{"formula": "Ag3Au4In2", "sg": "C2/m", "xc": "r²SCAN", "dNN(Ag–Ag) [angstrom]": 2.90, "closest Ag–Au contact distance [angstrom]": 2.91, "dNN(Au–Au) [angstrom]": 2.91, "closest Au–In contact distance [angstrom]": 2.92}
{"formula": "Pt2Pd3", "sg": "I4/mmm, No. 139", "case": "neutral Pd vacancy (VPd) (next to 4 Pd and 8 Pt), in the palladium-rich limit, using a cell of 25 atoms", "xc": "r²SCAN", "formation energy E_f [eV]": 1.0}
{"formula": "BiSnBS4", "sg": "P21, No. 4", "case": "hole self-trapping", "xc": "r2SCAN+rVV10", "remark": "no self-trapped carrier was found", "polaron self-trapping energy [eV]": 0.00}
{"formula": "SrScPuO6", "sg": "P-31c", "xc": "r2SCAN+U", "magnitude of the spin contribution to the plutonium magnetic moment in the presence of SOC [Bohr magnetons]": 1.12, "total spin mag. moment incl. SO coupling [μB per formula unit]": 0.96}
{"formula": "Mg2In9Ga", "sg": "P4/mmm, No. 123", "xc": "r²SCAN", "single-crystal elastic constant C11 [GPa]": 56.1, "single-crystal elastic constant C12 [GPa]": 37.4, "single-crystal elastic constant C13 [GPa]": 41.4, "single-crystal elastic constant C33 [GPa]": 51.1, "single-crystal elastic constant C44 [GPa]": 6.1, "single-crystal elastic constant C66 [GPa]": 9.0}
{"formula": "RbK2PtO2", "sg": "Pnnm", "xc": "r2SCAN shifted to the HSE06 gap", "long-wavelength refractive index": 1.89, "ion-clamped dielectric constant": 3.57, "index of refraction at 589 nm": 1.90, "optical birefringence (λ → ∞)": 0.080, "birefringence at 589 nm": 0.131, "E_onset (direct absorption, α = 1/μm) [eV]": 1.69}
{"formula": "tetragonal ZrO2(001) grown on TeO3(01-12)", "xc": "r2SCAN+rVV10 with HSE06 band edges", "VBM of ZrO2 relative to TeO3 [eV]": 1.09, "CBM of ZrO2 relative to TeO3 [eV]": 3.64}
{"formula": "Cd on CdZnTe2(110)", "xc": "r2SCAN with HSE06 band edges", "remark": "this method failed a lab check: a barrier's change between two contacts on one III–V crystal; this method failed a lab check: a barrier's change between two nitrides or other such compounds on Si or Ge", "electron Schottky barrier [eV]": 0.67, "hole Schottky barrier [eV]": 0.81}
{"formula": "Mg3N2", "sg": "Ia-3, No. 206", "case": "Mg-site Sn (SnMg), 1/24 substitution", "xc": "HSE06", "unit-cell parameter a [angstrom]": 9.984, "average distance from the dopant site to its 4 nearest neighbors [angstrom]": 2.295, "lattice volume change on a per-atom basis [%]": 1.961}
{"formula": "Zr2O(AsO4)2", "sg": "Cmce", "xc": "r²SCAN", "G-modulus [GPa]": 55.0, "tensile modulus [GPa]": 146, "Poisson coefficient": 0.33, "calculated density [g/cm^3]": 4.22, "bulk modulus [GPa]": 137, "universal anisotropy index (5G_V/GR + KV/KR − 6)": 0.73}
{"formula": "LaZnPO", "sg": "P4/nmm", "case": "(100) surface, ending in LaZnPO over LaZnPO, from the bulk band edges", "xc": "HSE06", "surface EA [eV]": 2.7}
{"formula": "CdHg2ZnTe4", "sg": "P-4m2, No. 115", "case": "(110) in-plane biaxial strain of -1%", "xc": "HSE06", "calculated band gap [eV]": 0.8}
{"formula": "NiRuIr3", "sg": "P21/m, No. 11", "xc": "r²SCAN", "m(Ni) [Bohr magnetons]": 0.55, "m(Ru) [Bohr magnetons]": 0.36}
{"formula": "film of HfB2(0001) on SrP(10-10)", "xc": "r2SCAN+rVV10", "remark": "this method failed a lab check: work of separation", "work of separation per unit area [J m-2]": 2.66}
{"formula": "W2S5", "sg": "P1", "xc": "r2SCAN+rVV10", "cell volume per atom [Å³/atom]": 19}
{"formula": "CsTl2PuI6", "sg": "R3, No. 146", "xc": "r2SCAN+U", "closest Pu–I contact distance [angstrom]": 3.12, "closest Tl–I contact distance [angstrom]": 3.44, "closest Cs–I contact distance [angstrom]": 3.79}